At the r2SCAN level, GaCu4Zr (space group No. 216) shows a Poisson's ratio from the Hill-averaged bulk and shear moduli of 0.432. At the r2SCAN level, FeTa3 (space group No. 223) shows a Poisson's ratio from the Hill-averaged bulk and shear moduli of 0.316, an isotropic aggregate VP of 4.805 km s⁻¹, a speed of sound (shear waves, polycrystal) of 2.490 km s⁻¹ and a ΘD (elastic) of 328.5 K. According to HSE06, InNi4Ge3 (space group No. 229) has a Poisson's ratio from the Hill-averaged bulk and shear moduli of 0.440, an isotropic aggregate VP of 4.342 km s⁻¹, a speed of sound (shear waves, polycrystal) of 1.426 km s⁻¹ and a ΘD (elastic) of 204.6 K. At the r2SCAN level, MoLaRa2O6 (space group No. 225) shows a Poisson's ratio from the Hill-averaged bulk and shear moduli of 0.311, an isotropic aggregate VP of 5.174 km s⁻¹, a speed of sound (shear waves, polycrystal) of 2.710 km s⁻¹ and a ΘD (elastic) of 354.9 K. At the PBEsol level, Sn3MgN4 (space group No. 221) shows a Poisson's ratio from the Hill-averaged bulk and shear moduli of 0.259, an isotropic aggregate VP of 6.355 km s⁻¹, a speed of sound (shear waves, polycrystal) of 3.624 km s⁻¹ and a ΘD (elastic) of 514.1 K. According to PBEsol, BaSrScAsO6 (space group F-43m) has a Poisson's ratio from the Hill-averaged bulk and shear moduli of 0.234, an isotropic aggregate VP of 7.132 km s⁻¹, a speed of sound (shear waves, polycrystal) of 4.202 km s⁻¹ and a ΘD (elastic) of 601.4 K. According to LDA, TaTl3Te4 (space group No. 217) has a Poisson's ratio from the Hill-averaged bulk and shear moduli of 0.385, an isotropic aggregate VP of 2.115 km s⁻¹, a speed of sound (shear waves, polycrystal) of 0.913 km s⁻¹ and a ΘD (elastic) of 95.72 K. At the PBEsol level, LiZrRhGe (space group F-43m) shows a Poisson's ratio from the Hill-averaged bulk and shear moduli of 0.294, an isotropic aggregate VP of 5.625 km s⁻¹, a speed of sound (shear waves, polycrystal) of 3.037 km s⁻¹ and a ΘD (elastic) of 411.2 K. At the HSE06 level, Ni4ZrMg (space group No. 216) shows a Poisson's ratio from the Hill-averaged bulk and shear moduli of 0.311, an isotropic aggregate VP of 5.871 km s⁻¹, a speed of sound (shear waves, polycrystal) of 3.076 km s⁻¹ and a ΘD (elastic) of 434.6 K. According to r2SCAN, rock-salt scandium phosphide has a Poisson's ratio from the Hill-averaged bulk and shear moduli of 0.221, an isotropic aggregate VP of 7.657 km s⁻¹, a speed of sound (shear waves, polycrystal) of 4.580 km s⁻¹ and a ΘD (elastic) of 566.8 K.